DFT results

r²SCAN+rVV10 gives Ba8CaAg3Bi4O24 (space group Pm-3m) a unit cell volume of 600.4 Å³ and a number of formula units Z of 1.